We ran DFT-r2SCAN on Cs₂Hg₂S₃ (space group Amm2) and found that its cell volume V is 560.6 Å³ and its number of atoms in the cell is 14.
We ran DFT-PBEsol on Cd₅MgS₄Se₂ (space group P-3m1) and found that its cell volume V (12 atoms) is 242.0 Å³.
When C₄MoNbSi₂ (space group P3m1) is calculated with DFT (LDA), the cell volume V (Z = 1) is 93.98 Å³.
We ran DFT-PBEsol on Al₇As₂P₄Sb (space group P1) and found that its cell volume V (Z = 1) is 311.1 Å³ and its volume per atom is 22.22 Å³.
When BaBiCdP (space group P4/nmm) is calculated with r2SCAN+rVV10, the cell volume V (8 atoms) is 233.8 Å³.
When Hf₃Sb₂Zr (space group C2/m) is calculated with DFT-r2SCAN, the cell volume V is 265.0 Å³, the number of formula units Z is 2 and the volume per atom is 22.08 Å³.
When Ga5P3As2 (space group R3m) is calculated with MACE-MPA-0 (machine-learned potential), the cell volume V (hexagonal axes) is 658.5 Å³ and the number of formula units Z is 3.
When Mg₃SSe₂ (space group Imm2) is calculated with PET-MAD-S 1.6 (machine-learned potential), the cell volume V (12 atoms) is 301.2 Å³ and the volume per atom is 25.10 Å³.
We ran DFT-r2SCAN on LiPb₂Y (space group P4/mmm) and found that its cell volume V is 102.0 Å³ and its number of atoms in the cell is 4.
We ran DFT-r2SCAN on L12 AuCu₃ and found that its cell volume V is 52.00 Å³ and its number of formula units Z is 1.
We ran r2SCAN+rVV10 on Au₃P₄Sc₂ (space group P-1) and found that its cell volume V (18 atoms) is 359.8 Å³ and its volume per atom is 19.99 Å³.
We ran r2SCAN+SOC on elpasolite Cs₂F₆LuNa and found that its cell volume V (Z = 4) is 721.1 Å³.
We ran DFT-r2SCAN on N₃Sc₂Zr (space group P-3m1) and found that its cell volume V (Z = 1) is 69.54 Å³.
When Ru4PbSi3 (space group R3) is calculated with DFT-PBEsol, the cell volume V (hexagonal axes) is 346.2 Å³ and the number of formula units Z is 3.
We ran rev-vdW-DF2 on Zr3S3Se2Te (space group P3m1) and found that its cell volume V is 220.0 Å³ and its number of atoms in the cell is 9.
We ran DFT-HSE06 on CdPb₂Se₄Sn (space group P2/m) and found that its cell volume V (8 atoms) is 217.5 Å³ and its volume per atom is 27.18 Å³.
When MnCo2Al3 (space group Cmmm) is calculated with HISS (remark: not the ground state), the cell volume V (12 atoms) is 154.3 Å³.
We ran r2SCAN+D3(BJ) on Hg4BeSeTe4 (space group R3m) and found that its cell volume V (hexagonal axes) is 932.9 Å³, its number of atoms in the cell is 30 and its volume per atom is 31.10 Å³.
When AsCuGeZr (space group P4/nmm) is calculated with SOGGA, the cell volume V (8 atoms) is 128.2 Å³.
We ran DFT-r2SCAN on AlB₂Rh₅Sc₂ (space group P4/mbm) and found that its cell volume V (Z = 2) is 261.6 Å³.
We ran DFT-PBE on GeTlY (space group Cmcm) and found that its cell volume V is 295.1 Å³ and its number of atoms in the cell is 12.
When Sb4Se3 (space group R-3m) is calculated with r2SCAN+rVV10, the cell volume V (hexagonal axes) is 1195 Å³ and the number of formula units Z is 6.
When Fe2PI (space group R-3m) is calculated with PET-OMat-S (machine-learned potential), the cell volume V (hexagonal axes, 12 atoms) is 195.2 Å³.
When CuGaO₆Si₂ (space group C2/c) is calculated with DFT-PBEsol, the cell volume V (40 atoms) is 546.5 Å³ and the volume per atom is 13.66 Å³.
We ran DFT-r2SCAN on Ca₃Cu₄Ge₄ (space group Immm) and found that its cell volume V (Z = 2) is 396.7 Å³.
When InAlSb2 (space group R3m) is calculated with CHGNet 0.3.0 (machine-learned potential), the cell volume V (hexagonal axes) is 397.9 Å³ and the number of atoms in the cell is 12.
We ran HISS on AuAlSnS4 (space group I-4) and found that its cell volume V (14 atoms) is 328.7 Å³.
We ran DFT-r2SCAN on InSc₂Se (space group R3m) and found that its cell volume V (hexagonal axes, Z = 3) is 270.7 Å³.
When NbVN (space group P4/nmm) is calculated with vdW-DF3-opt2, the cell volume V (Z = 2) is 69.46 Å³.
We ran DFT-r2SCAN on Y3CuO5 (space group P63/mmc) and found that its cell volume V is 263.3 Å³ and its number of atoms in the cell is 18.
When Zr6CoBi2 (space group P-62m) is calculated with DFT-r2SCAN, the cell volume V (Z = 1) is 198.5 Å³.
When Ba₂Se₃ (space group Cmc2₁) is calculated with DFT-PBEsol, the cell volume V is 629.6 Å³ and the number of formula units Z is 4.